Calculated properties

- double perovskite Sr2AlTaO6, (311) surface, outermost layer a half layer of Ta, subsurface SrO3: r2SCAN energy of occupied surface states above the valence band maximum 0.74 eV, isotropic surface stress f (tensile positive) 1.2 N/m